crystal & space group & system & functional & longest Cr bond length in the first coordination shell [Å] & dilatation ΔV/V [%] \\
\hline
TiCrRu₅Ir & Amm2 & 4 GPa & r2SCAN meta-GGA & 2.751 & -1.331 \\